r2SCAN run on ZnGa₂O₂ (space group P2₁/c) finished: total magnetic moment = 0.00 μB/formula unit
r2SCAN run on La₂GdN₃ (space group P3̄m1) finished: total magnetic moment = 7.00 μB/formula unit
PBE+U run on Cr₂Mn₅SbO₁₂ (space group C2/m) (remark: another spin order may be lower) finished: total magnetic moment = 26.0 μB/formula unit
r2SCAN run on FePt₂Hg (space group P4/mmm) (remark: other calculations of this phase find no net moment) finished: total magnetic moment = 3.98 μB/formula unit
r2SCAN run on Na₃B₂V₃O₁₂ (space group P31m) finished: total magnetic moment = 0.00 μB/formula unit
PBEsol run on RuAg₃ (space group Cmmm) (remark: another spin order may be lower) finished: total magnetic moment = 0.75 μB/formula unit
r2SCAN run on Ca₅Pd₂Sn (space group I4/mcm) finished: total magnetic moment = 0.00 μB/formula unit
r2SCAN run on Li₂SnN₂ (space group P3̄m1) finished: total magnetic moment = 0.00 μB/formula unit
r2SCAN+U+rVV10 run on MnMoBr₄ (space group P4̄2c) finished: total magnetic moment = 0.00 μB/formula unit
r2SCAN run on Ca₃N (space group P3̄m1) finished: total magnetic moment = 0.00 μB/formula unit
r2SCAN run on NdTh (space group R3̄m) (remark: 4f moments left out) finished: total magnetic moment = 0.00 μB/formula unit
PBEsol run on SmAsTe (space group Pnma) (remark: other calculations of this phase find no net moment) finished: total magnetic moment = 5.26 μB/formula unit